Computed values

crystal; symmetry; theory; volume [Å³ per atom]
Cs2TeCl4Br2; I4/mmm, No. 139; PET-OMat-S (machine-learned potential); 37